First-principles data

* orthorhombic SrBi$_2$Ta$_2$O$_9$(100)/cubic Si(110) junction, lattice match 3: r2SCAN+rVV10 work of separation 2.38 J m⁻², smallest cross-interface atomic separation 1.66 Å, interfacial dipole 0.216 eV
* hexagonal Sc$_3$MnAl$_3$Sn$_2$ [#189]: r2SCAN plasma frequency ω$_p$ 2.10 eV, √⟨v_F²⟩ 2.29 ×10⁵ m/s, electrical resistivity times electron MFP 29.0 ×10⁻¹⁶ Ω m², lowest plasma frequency ω$_p$ 1.88 eV, ħω_p (max) 2.49 eV, ρλ product along the best axis 22.5 ×10⁻¹⁶ Ω m²
* monoclinic diniobium pentoxide [#12]: r2SCAN+rVV10 volumetric mass density 4.06 g cm⁻³, energy relative to the most stable decomposition products 139 meV atom⁻¹, E$_{coh}$ 6.76 eV/atom [experiment: Nb2O5 (monoclinic): density = 4.6 g/cm³; Nb2O5 (phase not stated): cohesive energy = 6.85 eV per atom (atomization enthalpy at 298 K, from measured heats, thermochemical cycle)]
* TiAl(101)/LaAlO$_3$(10−10) interface: r2SCAN+rVV10 interface spacing 1.34 Å
* monoclinic strontium yttrium ruthenate [#14], (10-1) face, top layer O, then O and O: r2SCAN E$_{SS}$ − E$_V$ (filled surface states) 0.15 eV, mean of the two principal surface stresses (tension positive) 0.7 N/m
* tetragonal Li$_2$SrSiS$_4$ [#121]: r2SCAN heat of formation -1.58 eV/atom
* monoclinic Li$_2$BiSbTe$_4$ [#10]: r2SCAN+D3(BJ) (remark: without LO-TO splitting) maximum zone-center phonon frequency (no LO-TO splitting) 211 1/cm
* Sc3AuN [Pm-3m]: r2SCAN net spin moment with SOC 0.69 μB per formula unit
* monoclinic Pd$_6$AuAl$_2$ [#12]: r2SCAN unscreened plasma energy of the conduction electrons 5.28 eV, smallest principal value of unscreened ħω_p 4.38 eV, localised surface plasmon Q factor (−ε$_1$/ε$_2$) for 633 nm light 0.37, fraction of incident sunlight absorbed by an opaque specimen 35 %, T$_{vis}$ of a 10 nm film 25 %, spectral width of the hyperbolic regime 0.00 eV
* trigonal erbium(III) hydride [#165], mobile electrons: HSE06 thermoelectric power at 600 K and a carrier density of 1e+18 cm⁻³ -14 uV/K, thermoelectric power at 600 K and a carrier density of 1e+19 cm⁻³ -190 uV/K, thermoelectric power at 600 K and a carrier density of 1e+20 cm⁻³ -104 uV/K
* amorphous Si90Zr10 oxynitride with 42% N: r2SCAN+rVV10 (remark: a learned potential made the glass; this method failed its lab check; its conductivities tend to be low) Allen-Feldman thermal conductivity at 100 K 0.423 W/(m·K), Allen-Feldman thermal conductivity at 150 K 0.640 W/(m·K), Allen-Feldman thermal conductivity at 200 K 0.801 W/(m·K), Allen-Feldman thermal conductivity at 250 K 0.921 W/(m·K), Allen-Feldman thermal conductivity at 400 K 1.14 W/(m·K), Allen-Feldman thermal conductivity at 500 K 1.22 W/(m·K)
* monoclinic Rb$_3$NaAu$_2$Sb$_2$ [#6], using the K$_3$NaAu$_2$Sb$_2$ cell parameters: DSH calculated minimum direct band gap 1.714 eV
* Cu2HfTe3 [C2/m], interstitial Cu: HSE06 (+/0) CTL above the VBM 0.49 eV, (+/0) CTL below the CBM 0.06 eV
* orthorhombic Pd$_2$Pt$_3$Ag$_4$ [#42]: MACE-MPA-0 (machine-learned potential) B$_0$ 135 GPa
* Ba2(BO3)Br [P-3m1], Se on Br's site, in the growth that favours it most: r2SCAN with HSE06 band edges (remark: further charges may be stable) formation energy with the Fermi level at midgap -0.20 eV
* tetragonal ScAl$_2$Si [#139]: HISS+SOC softest optical mode frequency at q = 0 (negative if unstable) 91.83 1/cm
* Li3AlBi2 [Ibam]: r2SCAN shifted to the HSE06 gap calculated E$_{onset}$ − E$_g$ 1.09 eV, photon energy hν at the 10 per micron onset of direct absorption 1.72 eV, optical absorption coefficient for vertical transitions at a wavelength of 589 nm 23 per μm, limiting efficiency of a 0.5-micrometre-thick solar cell based on the direct absorption spectrum 0.3 %
* Gd2TaNbO8 [P2]: PBEsol maximum atom-resolved spin moment 6.784 μB, mixing enthalpy with respect to P2/c GdTaO$_4$ and P2/c GdNbO$_4$ 0.140 meV atom⁻¹
* hexagonal V$_3$AlC$_2$ [#194]: PBEsol c$_{33}$ 388.8 GPa, c$_{44}$ 171.8 GPa, polycrystalline Poisson's ratio ν (Hill average) 0.194, longitudinal wave velocity of the polycrystalline aggregate 9.029 km s⁻¹, transverse elastic wave velocity in the polycrystal 5.566 km s⁻¹, Debye temperature Θ$_D$ from the average sound velocity 829.9 K
* monoclinic indium orthotantalate: HSE06 calculated E$_g$ 5.26 eV
* orthorhombic Fe$_5$CoGa$_2$ [#55]: r2SCAN shear modulus G 71 GPa, Young's modulus of elasticity 186 GPa
* tetragonal CaGeN$_2$(001) on tetragonal ZnGeAs$_2$(100): r2SCAN+rVV10 with HSE06 band edges ΔE$_v$ (film relative to the substrate) -1.85 eV, ΔE$_c$ (film relative to the substrate) 1.14 eV
* orthorhombic TaW$_2$Mo [#44]: MACE-MPA-0 (machine-learned potential) B$_0$ 329 GPa
* monoclinic InSb$_2$Se$_3$S$_3$ [#10]: r2SCAN+rVV10 volume 24.8 Å^3/atom
* Pt5TlSi [P4/mmm]: r2SCAN Fermi-level DOS including spin-orbit effects 0.45 per eV per atom
* trigonal NaAgGa$_2$O$_4$ [#164], (01-12) face: the study of adsorption in HSE06+D4 (starting from r2SCAN's structures) (remark: at this coverage) H* adsorption energy ΔE$_{ads}$ (hybrid DFT, HSE06+D4) 0.49 eV
* monoclinic HgFe$_2$Br$_8$ [#12]: r2SCAN+U+rVV10 mean atoms-in-molecules (AIM) basin volume for Hg 21.1 Å3, mean atoms-in-molecules (AIM) basin volume for Fe 12.3 Å3, mean atoms-in-molecules (AIM) basin volume for Br 37.0 Å3
* tetragonal LaCu$_4$AsP$_2$ [#129], neutral point defect P$_{\mathrm{Cu}}$, 32-atom supercell: HSE06 DOS near E$_F$ (about ±0.4 eV) 0.156 states/eV per atom
* Au3Al2 [Pnma]: r2SCAN ε″ (interband, 3 eV) 11, ε″ (interband, 5 eV) 4.8
* BaFe2IrO6(O2) [C2/m]: r2SCAN+U fractional change in magnetic moment per fractional change in volume 0.28, bulk modulus 105 GPa
* trigonal TiMoTe$_3$F [#156]: r2SCAN+rVV10 shifted to the HSE06 gap calculated E$_{onset}$ − E$_g$ 0.67 eV, photon energy hν at the 10 per micron onset of direct absorption 1.76 eV, optical absorption coefficient for vertical transitions at a wavelength of 589 nm 25 per μm, limiting efficiency of a 0.5-micrometre-thick solar cell based on the direct absorption spectrum 14.2 %
* monoclinic Sr$_2$ScOsO$_6$ [#14]: r2SCAN b-axis hole mass m$_h$,b 1.4 mₑ, hole eff. mass (a direction) 1.4 mₑ